First-principles data

We ran r2SCAN+U on ZnMn3Nb2O9 (P3c1) and found that its average volume of zinc atoms by Bader partitioning is 9.5 Å3, its average volume of manganese atoms by Bader partitioning is 9.9 Å3, its average volume of niobium atoms by Bader partitioning is 9.3 Å3 and its average volume of oxygen atoms by Bader partitioning is 12.8 Å3.